When Sr2HfZrO6 [I4/m] is calculated with GGA-PBEsol, the cell volume V is 271.8 Å³ and the number of formula units Z is 2.
We ran vdW-DF3-opt2 on L21 Co2MnSi and found that its cell volume V (16 atoms) is 175.0 Å³.
When tetragonal Tl2CdZnF6 [P4/mmm, no. 123] is calculated with SevenNet-0 (machine-learned potential), the cell volume V is 165.8 Å³ and the number of atoms in the cell is 10.
When hexagonal FeZn2Ga6 [P-62m, no. 189] is calculated with PET-OMat-S (machine-learned potential), the cell volume V (Z = 1) is 147.3 Å³.
When rhombohedral HfLi3CuZn [R3m, no. 160] is calculated with N12, the cell volume V (hexagonal axes, Z = 3) is 260.6 Å³ and the volume per atom is 14.48 Å³.
We ran optB86b-vdW on MgMnBi [F-43m] and found that its cell volume V (12 atoms) is 278.1 Å³ and its volume per atom is 23.18 Å³.
We ran HSE on cubic LaMn3Rh4O12 [Im-3, no. 204] and found that its cell volume V is 420.0 Å³ and its number of formula units Z is 2.
When Ga2TeS [P4/mmm] is calculated with LDA, the cell volume V (4 atoms) is 83.50 Å³ and the volume per atom is 20.87 Å³.
We ran r²SCAN on orthorhombic In2Si3B2O10 [Fdd2, no. 43] and found that its cell volume V is 1885 Å³ and its number of atoms in the cell is 136.
We ran r²SCAN on Ca2In3 [P4/mbm] and found that its cell volume V is 288.8 Å³, its number of formula units Z is 2 and its volume per atom is 28.88 Å³.
We ran GGA-PBEsol on monoclinic RbKIn2Sb2H2 [Pm, no. 6] and found that its cell volume V (8 atoms) is 230.1 Å³ and its volume per atom is 28.76 Å³.
When trigonal Pd3Bi5Te [P3m1, no. 156] is calculated with GGA-PBEsol, the cell volume V (9 atoms) is 229.2 Å³.